Simulation summary

Task: estimate the r2SCAN+rVV10 result for SiCaOx glass (Si:Ca = 83:17) (remark: a learned potential made the glass).
Answer: mass density 2.41 g/cm³

Task: estimate the r2SCAN meta-GGA result for HfWSi (Pnma).
Answer: ρ 13.15 g/cm³, decomposition energy (negative if stable) -34 meV atom⁻¹, crystal binding energy relative to isolated atoms 6.99 eV per atom and DOS at E_F 0.36 per eV per atom

Task: estimate the r2SCAN+rVV10 result for the yttrium copper aluminum phosphide YCuAlP (P4/nmm).
Answer: ρ 4.59 g/cm³, decomposition energy (negative if stable) 227 meV atom⁻¹, crystal binding energy relative to isolated atoms 4.77 eV per atom and DOS at E_F 0.38 per eV per atom

Task: estimate the r2SCAN meta-GGA result for the iron cobalt boride Fe9Co6B2 (I41/amd).
Answer: ρ 8.00 g/cm³, decomposition energy (negative if stable) 10 meV atom⁻¹, crystal binding energy relative to isolated atoms 5.09 eV per atom and DOS at E_F 0.35 per eV per atom

Task: estimate the r2SCAN meta-GGA result for the barium vanadium nitride BaVN2 (Cmce).
Answer: ρ 5.43 g/cm³, decomposition energy (negative if stable) 25 meV atom⁻¹ and crystal binding energy relative to isolated atoms 5.35 eV per atom

Q: What does r2SCAN meta-GGA give for ZnB3N3Te (P-3)?
A: The ρ is 3.71 g/cm³ and the crystal binding energy relative to isolated atoms is 5.73 eV per atom.

Task: estimate the r2SCAN meta-GGA result for CaMg5Bi3 (C2/c).
Answer: ρ 5.12 g/cm³, decomposition energy (negative if stable) 46 meV atom⁻¹, crystal binding energy relative to isolated atoms 2.38 eV per atom and DOS at E_F 0.15 per eV per atom

Task: estimate the r2SCAN+rVV10 result for As–Te–Se glass (29 at.% As, 40 at.% Te and 31 at.% Se) (remark: a learned potential made the glass).
Answer: mass density 5.060 g/cm³, modulus of elasticity in tension 16.3 GPa, bond length averaged over all bonds 2.576 Å and formation energy 0.0515 eV per atom

Q: What does r2SCAN meta-GGA give for the Ru-Sn compound RuSn (P213)?
A: The ρ is 10.64 g/cm³, the decomposition energy (negative if stable) is 92 meV atom⁻¹ and the crystal binding energy relative to isolated atoms is 4.78 eV per atom.

Task: estimate the r2SCAN+rVV10 result for Hg2SiTe4 (I-4).
Answer: ρ 6.96 g/cm³, decomposition energy (negative if stable) -20 meV atom⁻¹ and crystal binding energy relative to isolated atoms 2.48 eV per atom

Q: What does r2SCAN meta-GGA give for the barium hafnium oxide Ba4Hf3O10 (I4/mmm)?
A: The ρ is 7.87 g/cm³, the decomposition energy (negative if stable) is 0 meV atom⁻¹ and the crystal binding energy relative to isolated atoms is 6.85 eV per atom.

Q: What does DFT (PBEsol) give for ordered Mg0.25Zn0.75Te (P-43m)?
A: The ρ is 5.189 g/cm³, the mean nearest-neighbour (NN) spacing is 2.655 Å, the unit-cell parameter a is 6.161 Å and the mean bond length between the Mg site and its 4 nearest neighbours is 2.752 Å.

Q: What does r2SCAN+rVV10 give for an amorphous solid of 10.0% Ga, 15.0% Ge, 75.0% Se by atoms (remark: a learned potential made the glass)?
A: The mass density is 4.28 g/cm³.

Task: estimate the r2SCAN meta-GGA result for Sr2Gd5Sb3Te4 (I4/mmm).
Answer: ρ 6.75 g/cm³, crystal binding energy relative to isolated atoms 4.48 eV per atom and DOS at E_F 0.331 per eV per atom

Q: What does r2SCAN meta-GGA give for the scandium cobalt rhodium germanide Sc2CoRhGe2 (P21/m)?
A: The ρ is 6.88 g/cm³, the decomposition energy (negative if stable) is 6 meV atom⁻¹, the crystal binding energy relative to isolated atoms is 5.19 eV per atom and the DOS at E_F is 0.37 per eV per atom.

Task: estimate the DFT (PBEsol) result for the Cr-Ni-Ag compound Cr2NiAg (P4/mmm).
Answer: ρ 8.816 g/cm³, mean nearest-neighbour (NN) spacing 2.539 Å, unit-cell parameter a 3.590 Å, unit-cell edge length c 3.954 Å and mean bond length between the Ag site and its 12 nearest neighbours 2.626 Å

Q: What does r2SCAN meta-GGA give for Cu2HgSiTeS3 (Cm)?
A: The ρ is 5.66 g/cm³, the decomposition energy (negative if stable) is 91 meV atom⁻¹ and the crystal binding energy relative to isolated atoms is 3.38 eV per atom.

Q: What does r2SCAN+U give for Cu3FeCmTi3O12 (R-3)?
A: The ρ is 6.69 g/cm³, the M_tot is 9 μB per formula unit and the heat of formation with spin-orbit effects included is -2.406 eV per atom.

Task: estimate the r2SCAN+rVV10 result for amorphous Si45Al23Zn21Ba11 oxide (remark: a learned potential made the glass).
Answer: mass density 3.354 g/cm³, modulus of elasticity in tension 71.770 GPa, mean cation coordination number 4.472, bond length averaged over all bonds 1.961 Å and formation energy -2.860 eV per atom

Task: estimate the vdW-DF3-opt2 result for NbTeSe (R3m).
Answer: ρ 6.91 g/cm³, decomposition energy (negative if stable) 28 meV atom⁻¹ and DOS at E_F 1.17 per eV per atom

Task: estimate the r2SCAN meta-GGA result for the Fe-Ga compound FeGa (Pm-3m) (spin polarisation off).
Answer: ρ 8.96 g/cm³, crystal binding energy relative to isolated atoms 3.52 eV per atom and DOS at E_F 1.587 per eV per atom

Task: estimate the r2SCAN+rVV10 result for Ge–As–Te–Se glass (20 at.% Ge, 20 at.% As, 27 at.% Te and 33 at.% Se) (remark: a learned potential made the glass).
Answer: mass density 4.74 g/cm³

Task: estimate the r2SCAN+rVV10 result for As–Se glass (22 at.% As and 78 at.% Se) (remark: a learned potential made the glass).
Answer: mass density 4.290 g/cm³, modulus of elasticity in tension 12.529 GPa, CN_avg 2.217, bond length averaged over all bonds 2.399 Å and formation energy 0.022 eV per atom

Q: What does r2SCAN meta-GGA give for non-crystalline Ti–Zr (53 at.% Ti and 47 at.% Zr) (remark: a learned potential made the glass; some cells are partly ordered)?
A: The mass density is 5.63 g/cm³.

Task: estimate the r2SCAN meta-GGA result for BaMg2Sb2 (P-3m1).
Answer: ρ 4.381 g/cm³, mean nearest-neighbour (NN) spacing 3.026 Å, unit-cell parameter a 4.790 Å, unit-cell edge length c 8.192 Å and smallest separation between any magnesium atom and another atom 2.899 Å
In the lab, it shows a density of 4.47 g/cm³ (Al2CaSi2 type, X-ray density) and a = 4.77, c = 8.1 Å (Al2CaSi2 type, X-ray diffraction).

Task: estimate the r2SCAN+rVV10 result for Li2Sn2S3 (C2/m).
Answer: ρ 3.87 g/cm³, decomposition energy (negative if stable) 45 meV atom⁻¹ and crystal binding energy relative to isolated atoms 3.67 eV per atom

Q: What does r2SCAN meta-GGA give for the Ti-Nb-Mn compound Ti3Nb2Mn5 (Cmcm)?
A: The ρ is 6.71 g/cm³, the crystal binding energy relative to isolated atoms is 4.39 eV per atom and the DOS at E_F is 0.72 per eV per atom.

Task: estimate the r2SCAN meta-GGA result for the Ba-Pd-Ag-Zn compound BaPdAgZn (R3m).
Answer: ρ 6.979 g/cm³, mean nearest-neighbour (NN) spacing 2.811 Å, unit-cell parameter a 4.513 Å, unit-cell edge length c 16.87 Å and mean bond length between the Zn site and its 6 nearest neighbours 2.660 Å

Task: estimate the DFT (PBEsol) result for the lithium erbium copper bromide Li2ErCuBr6 (C2).
Answer: ρ 4.62 g/cm³ and decomposition energy (negative if stable) 35 meV atom⁻¹

Task: estimate the r2SCAN meta-GGA result for the Ca-Ni-Pt compound CaNi5Pt42 (P-6m2).
Answer: ρ 19.58 g/cm³, crystal binding energy relative to isolated atoms 5.59 eV per atom and DOS at E_F 1.26 per eV per atom

Q: What does r2SCAN meta-GGA give for Cd3Hg2S3Se2 (R3m)?
A: The ρ is 6.106 g/cm³, the mean nearest-neighbour (NN) spacing is 2.578 Å, the unit-cell parameter a is 4.241 Å, the unit-cell edge length c is 51.99 Å and the mean bond length between the Hg site and its 4 nearest neighbours is 2.626 Å.

Q: What does r2SCAN+rVV10 give for As–Sb–Te–Se glass (26 at.% As, 31 at.% Sb, 11 at.% Te and 32 at.% Se) (remark: a learned potential made the glass)?
A: The mass density is 5.282 g/cm³, the modulus of elasticity in tension is 20.620 GPa, the CN_avg is 2.710, the bond length averaged over all bonds is 2.652 Å and the formation energy is -0.037 eV per atom.